Calculated properties

Q: What does r2SCAN meta-GGA give for Cu3Sn4 (space group R-3m)?
A: The Re(ε) at 633 nm is -26 and the ε<sub>2</sub> at 633 nm is 26.

Q: What does r2SCAN meta-GGA give for Pd5Au7 (space group C2/m)?
A: The Re(ε) at 633 nm is -7.8 and the ε<sub>2</sub> at 633 nm is 17.

Task: estimate the r2SCAN meta-GGA result for Sc<sub>3</sub>HfZr<sub>2</sub>N<sub>6</sub> (space group No. 12).
Answer: Re(ε) at 633 nm -4.8 and ε<sub>2</sub> at 633 nm 1.0

Q: What does r2SCAN meta-GGA give for CaAu<sub>4</sub>Ga<sub>2</sub>Al (space group No. 166)?
A: The Re(ε) at 633 nm is -8.7 and the ε<sub>2</sub> at 633 nm is 23.